Calculated properties

diamond-cubic Ge, complex formed by B at a substitutional site and Ga at a substitutional site | DFT-HSE06 | association energy (positive means attraction) for EF at the VBM: -0.30 eV | association energy (positive means attraction) for EF at midgap: -0.30 eV | association energy (positive means attraction) for EF at the CBM: -0.30 eV | association energy (positive means attraction) for neutral defects: -0.30 eV
quartz (SiO₂) (P3₂21, no. 154), complex formed by substitutional Al on the Si site and substitutional Mg on the Si site | DFT-HSE06 (remark: the host may rearrange around Al_Si–Mg_Si(+2); the host may rearrange around Mg_Si(+1); a lower state of Mg_Si(+1) may be missing) | association energy (positive means attraction) for (Al_{Si}–Mg_{Si})²⁺ formed from Al_{Si}⁺ + Mg_{Si}⁺: 1.99 eV
CaF2 (Fm-3m), Na on Ca's site next to a vacancy of Ca | DFT-HSE06 | association energy (positive means attraction) for (Na_{Ca}–V_{Ca})²⁻ formed from Na_{Ca}⁻ + V_{Ca}⁻: -0.12 eV
wurtzite GaN (P6₃mc, no. 186), complex formed by substitutional In on the Ga site and substitutional O on the N site | DFT-r2SCAN | association energy (positive means attraction) for (In_{Ga}–O_{N})⁺ formed from In_{Ga}⁰ + O_{N}⁺: 0.14 eV
zinc-blende CdTe (F4̄3m, no. 216), complex formed by substitutional P on the Te site and a Cd vacancy | DFT-HSE06 (remark: the host may rearrange around P_Te–v_Cd(-1); P_Te–v_Cd can rearrange into a lower defect) | association energy (positive means attraction) for (P_{Te}–V_{Cd})⁻ formed from P_{Te}⁻ + V_{Cd}⁰: 0.30 eV
4H-SiC, complex formed by substitutional Cl on the C site and a C vacancy | DFT-HSE06 (remark: Cl_C–v_C(+1) has rearranged away from the named sites) | association energy (positive means attraction) for (Cl_{C}–V_{C})⁺ formed from Cl_{C}⁺ + V_{C}⁰: 3.11 eV
monoclinic ZrO₂, complex formed by substitutional Ga on the Zr site and substitutional Si on the Zr site | PBE0 (remark: some electrons of Ga_Zr–Si_Zr(-3) may be the host's own; the host may rearrange around Ga_Zr–Si_Zr(-3); some electrons of Si_Zr(-2) may be the host's own; a level of Ga_Zr–Si_Zr may be missing) | association energy (positive means attraction) for (Ga_{Zr}–Si_{Zr})³⁻ formed from Ga_{Zr}⁻ + Si_{Zr}²⁻: 0.06 eV
HfZrO4 (Pc), Sr on Hf's site next to Ta on Hf's site, an ordered alloy | DFT-HSE06 (remark: the host may rearrange around Sr_Hf–Ta_Hf(+2); the host may rearrange around Sr_Hf(+1)) | association energy (positive means attraction) for (Sr_{Hf}–Ta_{Hf})²⁺ formed from Sr_{Hf}⁺ + Ta_{Hf}⁺: 0.13 eV
m-HfO₂, complex formed by substitutional Lu on the Hf site and substitutional Lu on the Hf site | DFT-HSE06 (remark: the host may rearrange around Lu_Hf–Lu_Hf(0)) | association energy (positive means attraction) for (Lu_{Hf}–Lu_{Hf})⁰ formed from Lu_{Hf}⁰ + Lu_{Hf}⁰: 1.15 eV
InGaZnO₄ (P2/m, no. 10), complex formed by a Ga-on-Zn antisite defect and substitutional Mg on the Zn site, an ordered alloy | PBE0 | association energy (positive means attraction) for (Ga_{Zn}–Mg_{Zn})⁺ formed from Ga_{Zn}⁺ + Mg_{Zn}⁰: 0.01 eV
C (Fd3̄m, no. 227), Be-vacancy complex | DFT-r2SCAN | association energy (positive means attraction) for (Be_{C}–V_{C})⁺ formed from Be_{C}⁰ + V_{C}⁺: 4.34 eV | association energy (positive means attraction) for (Be_{C}–V_{C})⁰ formed from Be_{C}⁰ + V_{C}⁰: 5.00 eV | association energy (positive means attraction) for (Be_{C}–V_{C})⁻ formed from Be_{C}⁻ + V_{C}⁰: 4.12 eV | association energy (positive means attraction) for (Be_{C}–V_{C})²⁻ formed from Be_{C}²⁻ + V_{C}⁰: 3.62 eV
cubic Sc2O3 (Ia-3), Al on Sc's site next to a vacancy of Sc | PBE0 (remark: the host may rearrange around Al_Sc–v_Sc(+1); the host may rearrange around v_Sc(+1)) | association energy (positive means attraction) for (Al_{Sc}–V_{Sc})⁺ formed from Al_{Sc}⁰ + V_{Sc}⁺: 0.58 eV
w-AlN, complex formed by substitutional B on the Al site and substitutional S on the N site | DFT-HSE06 | association energy (positive means attraction) for EF at the VBM: 0.56 eV | association energy (positive means attraction) for EF at midgap: 1.10 eV | association energy (positive means attraction) for EF at the CBM: 1.74 eV | association energy (positive means attraction) for neutral defects: 1.24 eV
hexagonal La2O3 (P-3m1), N on O's site next to a vacancy of O | PBE0 (remark: N_O–v_O(+6) has rearranged away from the named sites; N_O–v_O(+6) may not be converged; N_O(+4) may not be converged; a level of N_O–v_O may be missing) | association energy (positive means attraction) for (N_{O}–V_{O})⁶⁺ formed from N_{O}⁴⁺ + V_{O}²⁺: -0.58 eV
beta-Ga₂O₃ (C2/m, no. 12), complex formed by substitutional F on the O site and an O interstitial | PBE0 (remark: the host may rearrange around F_O–O_i(+1)) | association energy (positive means attraction) for (F_{O}–Oᵢ)⁺ formed from F_{O}⁺ + Oᵢ⁰: 0.19 eV
Si-I, complex formed by a vacancy and a F interstitial | DFT-HSE06 (remark: the host may rearrange around v_Si(-2)) | association energy (positive means attraction) for EF at the CBM: 1.93 eV
HfSiO₄ (I4₁/amd, no. 141), complex formed by substitutional B on the Si site and substitutional F on the O site | DFT-HSE06 | association energy (positive means attraction) for EF at the VBM: 0.27 eV | association energy (positive means attraction) for EF at midgap: 1.70 eV | association energy (positive means attraction) for neutral defects: 6.76 eV
bixbyite In₂O₃, complex formed by substitutional Ga on the In site and substitutional N on the O site | PBE0 | association energy (positive means attraction) for (Ga_{In}–N_{O})³⁺ formed from Ga_{In}⁰ + N_{O}³⁺: 0.94 eV | association energy (positive means attraction) for (Ga_{In}–N_{O})²⁺ formed from Ga_{In}⁰ + N_{O}²⁺: 1.00 eV | association energy (positive means attraction) for (Ga_{In}–N_{O})⁺ formed from Ga_{In}⁰ + N_{O}⁺: 0.60 eV | association energy (positive means attraction) for (Ga_{In}–N_{O})⁰ formed from Ga_{In}⁰ + N_{O}⁰: 0.11 eV | association energy (positive means attraction) for (Ga_{In}–N_{O})⁻ formed from Ga_{In}⁰ + N_{O}⁻: -0.02 eV
zinc-blende GaAs (F-43m), Sn on Ga's site next to Sn on Ga's site | DFT-HSE06 | association energy (positive means attraction) for EF at the VBM: -0.29 eV | association energy (positive means attraction) for EF at midgap: -0.29 eV | association energy (positive means attraction) for EF at the CBM: -0.29 eV | association energy (positive means attraction) for neutral defects: -0.29 eV
zincite (ZnO), complex formed by substitutional Sn on the Zn site and an O vacancy | DFT-HSE06 | association energy (positive means attraction) for EF at midgap: 0.36 eV | association energy (positive means attraction) for EF at the CBM: 0.87 eV | association energy (positive means attraction) for neutral defects: 0.87 eV
beta-Si₃N₄, complex formed by substitutional Mg on the Si site and substitutional Mg on the Si site | DFT-r2SCAN (remark: Mg_Si–Mg_Si(-4) may not be converged) | association energy (positive means attraction) for (Mg_{Si}–Mg_{Si})⁴⁻ formed from Mg_{Si}²⁻ + Mg_{Si}²⁻: -2.44 eV
rutile GeO₂, complex formed by substitutional N on the O site and a H interstitial | PBE0 (remark: N_O–H_i(+6) can rearrange into a lower defect; N_O–H_i(+6) may not be converged; the host may rearrange around N_O–H_i(+6); N_O(+5) can rearrange into a lower defect; N_O(+5) may not be converged; the host may rearrange around N_O(+5)) | association energy (positive means attraction) for (N_{O}–Hᵢ)⁶⁺ formed from N_{O}⁵⁺ + Hᵢ⁺: -1.11 eV
α-Al₂O₃, complex formed by substitutional F on the O site and an O interstitial | DFT-HSE06 (remark: the host may rearrange around F_O–O_i(+1)) | association energy (positive means attraction) for (F_{O}–Oᵢ)⁺ formed from F_{O}⁺ + Oᵢ⁰: 0.44 eV
zinc-blende SiGe (F4̄3m, no. 216), complex formed by substitutional B on the Si site and substitutional Sn on the Ge site, an ordered alloy | DFT-HSE06 (remark: B_Si–Sn_Ge(-1) can rearrange into a lower defect; B_Si(-1) can rearrange into a lower defect; Sn_Ge(0) can rearrange into a lower defect) | association energy (positive means attraction) for EF at the VBM: 0.16 eV | association energy (positive means attraction) for EF at midgap: 0.16 eV | association energy (positive means attraction) for EF at the CBM: 0.16 eV | association energy (positive means attraction) for neutral defects: 0.16 eV